compound & space group & theory & result \\
\hline
Y3RhPd2In3 & P-62m & r2SCAN & 4d-projected local density of states at the Fermi level per eV per yttrium atom 1.09; 4d-projected local density of states at the Fermi level per eV per rhodium atom 0.60; 4d-projected local density of states at the Fermi level per eV per palladium atom 0.16; 5s-projected local density of states at the Fermi level per eV per indium atom 0.027; 5p-projected local density of states at the Fermi level per eV per indium atom 0.76 \\
YTe2Se & Cmcm & r2SCAN+rVV10 & d_NN(Y–Se) 2.87 Å; closest Te–Te contact distance 2.99 Å \\